Computed values

At the PET-MAD-S 1.6 (machine-learned potential) level, Ga3SbN4 [P3m1] shows a conventional cell volume of 104.2 Å³ and a number of formula units Z of 1. At the r²SCAN+D4 level, C12H10S2 [P21/c] shows a unit cell volume (Z = 2) of 535.3 Å³.